Simulation summary

Formula; Space group; Functional; Elastic constant (C15) [GPa]
rhombohedral ScRhF₆; R3̄, rhombohedral; r2SCAN; 0.9